DFT results

[r²SCAN] Sc4Cu2ZnAl (R-3m): single-crystal elastic constant C11 = 158 GPa, single-crystal elastic constant C12 = 61.6 GPa, single-crystal elastic constant C13 = 44.2 GPa, single-crystal elastic constant C33 = 176 GPa, single-crystal elastic constant C44 = 38.0 GPa, single-crystal elastic constant C14 = -19.4 GPa
[BEEF-vdW] Mg3HfNi8 (Cm): density of states N(E) averaged over approximately E_F ± 0.4 eV = 0.871 states/eV per atom